Formula, Symmetry, Case, Functional, Result, lab value
EuAl2Te4, P4/nbm, -, r2SCAN+rVV10 shifted to the HSE06 gap, refractive index at 589 nm (across c) 2.59; refractive index at 589 nm (along c) 2.77, -
alpha-tungsten monoboride, -, -, DFT-r2SCAN, phonon energy below which half of the resistivity at 77 K lies 18 meV, -
Cu₂InBSe₄, I4̄, -, DFT-r2SCAN, electron effective mass 0.13 m_e, -
MgPd₃O₆, Cmmm, at T = 600 K, DFT-r2SCAN, median free path (heat carriers) 40 nm; median speed (heat carriers) 3.5 km/s; median lifetime (heat carriers) 8.7 ps, -
Ba3Pd2Al9, Immm, -, DFT-r2SCAN, states at the Fermi level per eV per atom of its element (Ba 5d) 0.58; states at the Fermi level per eV per atom of its element (Pd 4d) 0.19; states at the Fermi level per eV per atom of its element (Al 3p) 0.32, -
cubic BaF2, Fm-3m, -, RPBE, highest phonon at Γ with LO-TO splitting 308 cm⁻¹; LO phonon at Γ 308 cm⁻¹, zone-centre LO phonon 326 cm⁻¹ (infrared absorption)
CaCuSi, I4₁md, -, DFT-r2SCAN, "electrons per atom (filled shells, Cu 3d) 9.7; band centre from the Fermi level (filled shells, Cu 3d) -3.37 eV; electrons per atom (filled shells, Si 3p) 3.8; band centre from the Fermi level (filled shells, Si 3p) -2.18 eV", -
C₁₄H₁₈Cl₂N₂Pd, P1̄, -, r2SCAN+rVV10, energy above hull 148 meV/atom; cohesive energy 4.67 eV/atom; density 1.82 g/cm³, -
Tm₆FeSb₂, P6̄2m, -, r2SCAN+rVV10, states at the Fermi level 0.59 per eV per atom, -
AsSeS, C2/m, -, r2SCAN+rVV10, "electrons per atom (filled shells, S 3p) 4.2; band centre from the valence band top (filled shells, S 3p) -3.65 eV", -
LaP(100) on top of InSb(100), -, -, r2SCAN+rVV10, work of separation 0.68 J/m²; shortest distance across 2.64 Å; interface dipole -0.85 eV, -
Ta2W2Al, I4/mmm, on the lattice of Ta2W2Cu, DFT-HSE06, lowest optical phonon at the zone centre (negative if imaginary) 101.8 cm⁻¹, -
Cr₅Ge, Immm, -, DFT-r2SCAN, density 7.02 g/cm³; energy above competing phases 26 meV/atom; cohesive energy 3.53 eV/atom; states at Fermi level 0.46 per eV per atom, -
Ba₂CaGaTe₅, Cmc2₁, -, r2SCAN+rVV10, electron mass (along a) 0.64 m_e; electron mass (along b) 0.76 m_e; electron mass (along c) 0.80 m_e, -
CuNiO₂, C2/m, -, DFT-HSE06, theoretical least direct gap 3.65 eV; density 6.66 g/cm³; energy above competing phases 18 meV/atom, -
NaYTe₂, R3̄m, -, DFT-HSE06, theoretical least direct gap 2.97 eV; theoretical band gap with spin-orbit coupling 1.52 eV, -
In₂F₃, P2₁/c, -, r2SCAN+rVV10, volume 18.8 Å³/atom, -
La₃Pd₇Au₂, R3̄m, -, DFT-r2SCAN, bulk modulus 122 GPa, -
SrCoF₄, P2₁, -, r2SCAN+U, Neel temperature 28 K; mean field temperature 82 K; Curie Weiss temperature -83 K; magnon bandwidth 14 meV; fastest magnon speed 7.6 km/s; slowest magnon speed 0.37 km/s, -
RaMoN₃, C2/m, -, DFT-r2SCAN, electron density of states mass 6.6 m_e; effective density of conduction states at 300 K 4.3e+20 per cm³; distance to the next conduction band 0.90 eV; hole mass 2.3 m_e; hole density of states mass 3.7 m_e; effective density of valence states at 300 K 1.8e+20 per cm³, -
K₃NaSn₃Se₈, P4/nbm, -, r2SCAN+rVV10 shifted to the HSE06 gap, theoretical onset above band gap 0.10 eV; onset of direct absorption at 10 per μm 2.98 eV; direct absorption at 589 nm 0.00 per μm; efficiency of an ideal solar cell 0.5 μm thick by direct absorption 12.0 %, -
ScVO₃, R3̄, -, r2SCAN+U, site moments (V) 1.55 μB, -
SnSi6C2Ge5, R3m, -, TM, density of states within about 0.4 eV of the Fermi level 0.079 states/eV per atom, -
IrAgZn₂, P4/mmm, -, DFT-r2SCAN, unscreened plasma energy of free electrons 6.64 eV; least unscreened plasma energy over polarisations 4.77 eV; lowest plasmon 12.64 eV; plasmonic quality −ε1/ε2 at 633 nm 0.20; sunlight absorbed by an opaque piece 38 %; daylight through a 10 nm film 38 %, -